Computed values

Compound  Symmetry  System  Theory  Work function φ [eV]
Mo₄Ta₅ (1 0 1)  I4/mmm  t_film = 12.1 Å  DFT-HSE06  3.8